First-principles data

BaSrZr2O6 in Cmcm by rigid-ion Morse (force field) → volume of the conventional unit cell (40 atoms) 580.5 Å³
hafnium zirconium oxide (Hf3ZrO8) in P4/mmm by PBE → volume of the conventional unit cell 132.8 Å³, number of formula units Z 1
calcium chromium osmium oxide (Ca2CrOsO6) in P21/c by r²SCAN+rVV10 → volume of the conventional unit cell (Z = 2) 220.6 Å³
potassium gold bismuth phosphide (KAu2BiP2) in C2/c by r²SCAN+rVV10 → volume of the conventional unit cell (Z = 4) 592.8 Å³
L12 TiIr3 in Pm-3m by HISS+SOC → volume of the conventional unit cell (4 atoms) 55.85 Å³
strontium calcium cobalt nitride (SrCa4Co2N4) in P4/ncc by r²SCAN → volume of the conventional unit cell 806.1 Å³, number of atoms in the cell 44
LaSc in Pmma by PBEsol → volume of the conventional unit cell 115.7 Å³, number of atoms in the cell 4
intermetallic Ag3Cu3Sn2 in R3m by r²SCAN → volume of the conventional unit cell (hexagonal axes) 396.9 Å³, number of formula units Z 3
gallium aluminum nitride (GaAl4N5) in Imm2 by PET-OMAD-S (machine-learned potential) → volume of the conventional unit cell 213.4 Å³, number of atoms in the cell 20
Hg2Zn3S5 in R3m by Stillinger-Weber (force field) → volume of the conventional unit cell (hexagonal axes) 654.5 Å³, number of formula units Z 3, volume per atom 21.82 Å³
tungsten molybdenum nitride (WMoN2) in Pmma by SevenNet-l3i5 (machine-learned potential) → volume of the conventional unit cell (8 atoms) 81.80 Å³
silver copper zirconium selenide (AgCuZrSe3) in Cmcm by r²SCAN → volume of the conventional unit cell (24 atoms) 501.6 Å³